DFT (r2SCAN) run on AlCNbTi (space group P-3m1) finished: cell volume V = 113.8 Å³, number of atoms in the cell = 8
BLYP run on BrK (space group F-43m) finished: cell volume V = 431.0 Å³, number of formula units Z = 4, volume per atom = 53.88 Å³
DFT (r2SCAN) run on O3Pb2 (space group P2_1/c) finished: cell volume V (20 atoms) = 313.2 Å³
DFT (r2SCAN) run on CsLiCdTe2 (space group I-4m2) finished: cell volume V (10 atoms) = 344.5 Å³, volume per atom = 34.45 Å³